Crystal & Space group & Theory & Remark & Energy of formation [eV per atom] \\
\hline
NiGe & P2_13 & RPA@r2SCAN & - & -0.08 \\
RhIrZrMg & P-42m & MS-PBEl & doubtful: it includes the strain energy of another functional's geometry & -0.75 \\
Au3Sc2Ca & P4/mmm & r2SCAN+rVV10 & - & -0.85 \\
CoCu3Si8P12 & P1 & r2SCAN meta-GGA & - & -0.26 \\